compound	space group	case	method	remark	result	observed
YTe3	Cmcm	-	r2SCAN+rVV10	-	volume per atom 30.0 Å^3/atom	-
Cs2Mg5Sn3	I4/mmm, #139	-	r²SCAN	-	L* 80; a* coordinate in CIELAB color space -4; CIELAB yellow-blue coordinate b* 0.00; C* 4	-
ordered Mg0.2Cd0.4Hg0.4Se	C2/m, #12	-	r²SCAN	-	average nearest-neighbor distance at the 6-coordinate Se site 2.846 Å	-
NiCo3Te8	C2/m, #12	-	r2SCAN+rVV10	-	magnetization M 0.00 μB per atom	-
Ag2AuSn5P6	Cm, #8	-	r2SCAN's bands fitted to HSE06's (with spin-orbit coupling)	-	E_g of the adopted band structure in HSE06 with spin-orbit interaction 0.91 eV	-
Y6WO12	R-3, #148	-	PBEsol	-	strong-absorption edge at α = 10 × 10⁴ cm⁻¹ 3.616 eV; spectral reflectance at 589 nm 15.98 %; n(589 nm) 2.332; k at 589 nm 0.000; n(193 nm) 2.514; k at 193 nm 0.805	-
RbTlI2	R-3m	-	r2SCAN+rVV10	-	electron effective mass in the ab plane 0.35 mₑ; electron effective mass along c 1.2 mₑ	-
Sr2NH	P-3m1, #164	-	PET-MAD-S 1.6 (machine-learned potential)	without LO-TO splitting	highest-frequency Γ mode without LO–TO splitting 666 cm⁻¹	-
paraelectric SbSI	Pnma	-	r2SCAN and r2SCAN+rVV10	-	optical permittivity ε_opt 9.05; lattice contribution to the permittivity ε_latt 110; refractive index (RI) 3.01; n_max − n_min 0.949; reflectivity below the band gap 0.251; clamped-ion polarisability 15.7 Å³ per formula unit	SbSI (phase not stated): electronic permittivity 10 (along c, 295 K), refractive index 2.7 (single crystal, least principal value, typical value)
CaMg2F6	C2/m, #12	-	r²SCAN	-	energy above the ground-state hull 41 meV atom⁻¹; E_coh 5.13 eV per atom; mass per unit volume 2.87 g cm⁻³	-
ZnO	-	Cl-F pair (Cl_O–F_O)	HSE06	-	E_b (energy released on pairing) for (Cl_O–F_O)⁺² formed from Cl_O⁺¹ + F_O⁺¹ -0.45 eV	-
ordered LiCl0.5Br0.5	P-4m2, #115	-	PBEsol	-	lowest optical phonon frequency at Γ (imaginary shown as negative) 82.20 cm⁻¹; average ε_∞ 2.702; directionally averaged long-wavelength refractive index 1.644; birefringence (n_e − n_o) -0.002	-
BaSc(PO4)2	P-3m1, #164	-	HSE06	-	computed bandgap E_g for a single spin orientation 6.58 eV	-
MnCo5Ga4	P4/mmm, #123	-	r²SCAN	-	formation energy per atom -0.20 eV per atom	-
LaGaSe2	Pm, #6	-	r2SCAN+rVV10 and r2SCAN	signs depend on the cell's orientation	piezoelectric coefficient d31 -2.4 pC/N; piezoelectric coefficient d32 -1.4 pC/N; piezoelectric coefficient d33 3.8 pC/N; piezoelectric coefficient d35 -0.6 pC/N	-
C12H14Cl4N4O2Pt	P-1, #2	-	r2SCAN+rVV10	-	electron density-of-states effective mass 5.4 mₑ; conduction-band effective DOS at 300 K 3.2e+20 cm⁻³; energy distance from the lowest conduction band to the next 0.14 eV; hole mass 35 mₑ; density-of-states mass m_d* for holes 19 mₑ; 300 K effective density of valence-band states N_V 2.1e+21 cm⁻³	-
Zr5CuSb3	P6_3/mcm, #193	Li dopant on a Cu site (Li_Cu), 1 in every 4 substituted	HSE06	-	D(E) averaged from about 0.4 eV below to about 0.4 eV above E_F 0.468 states/eV per atom	-
PKU-5 (Al4B6O15)	-	B vacancy, site 9b at 0.18 0.04 0.31	HSE06	-	double acceptor level (-1/-2) above E_v 3.61 eV; double acceptor level (-1/-2) below E_c 4.15 eV; triple acceptor level (-2/-3) above E_v 4.46 eV; triple acceptor level (-2/-3) below E_c 3.30 eV	-
TiMo2Ga	P4/mmm	-	r²SCAN	-	c-axis resistivity scaling figure of merit (ρ_0λ) 12.34 10⁻¹⁶ Ω m²	-
ScZn11Ga	C2/m, #12	-	r²SCAN	metallic, and in good metals electrons carry most of the heat	Pugh ratio (K/G) 1.71; longitudinal speed of sound 4.85 km/s; transverse speed of sound 2.78 km/s; average speed of sound 3.09 km/s; Θ_D 374 K; theoretical minimum κ_L 0.96 W/mK	-
CsF(100)/KCuO2(010) heterointerface	-	-	r2SCAN+rVV10 with HSE06 band edges	-	hole barrier from CsF into KCuO2 -2.02 eV; electron barrier from KCuO2 into CsF 2.39 eV	-
R-3 Mo3Te4(11-20) on Pm-3m ThTe(100)	-	-	r2SCAN+rVV10	-	work of separation per unit area 2.52 J m-2; shortest film–substrate distance 3.05 Å; V_CPD 1.14 eV	-
AgIrF7	Pnma, #62	-	r²SCAN	-	energy above the ground-state hull 7 meV atom⁻¹; E_coh 3.36 eV per atom; mass per unit volume 4.96 g cm⁻³; heat of formation with spin-orbit effects included -1.584 eV per atom	-
ordered Ge0.25Si0.75	P-4m2, #115	-	MN15	-	computed smallest direct gap 2.334 eV	-